Calculated properties

* CuCr2S4 (space group Pbam): DFT (PBE) density 4.26 g/cm³, energy above the lowest-energy combination of other phases 337 meV/atom, cohesive energy (E_coh) 3.74 eV per atom, Fermi-level density of states 0.49 per eV per atom
* Ta2MoAu (space group Fm-3m): r2SCAN+rVV10 density 15.98 g/cm³, cohesive energy (E_coh) 6.58 eV per atom, Fermi-level density of states 0.61 per eV per atom
* Na2Ta4W5H11 (space group P2/m): DFT (r2SCAN) density 12.17 g/cm³, cohesive energy (E_coh) 4.67 eV per atom, Fermi-level density of states 0.17 per eV per atom
* Y2MnFeO6 (space group P2_1/c), transition: Néel: r2SCAN+U fit to orders molecular-field Néel point (fit to ordered spin states) 326 K, Curie-Weiss temperature from energy mapping -355 K, spin-wave bandwidth from exchange constants fitted to magnetic orderings 42 meV, magnon velocity from energy mapping 15.4 km/s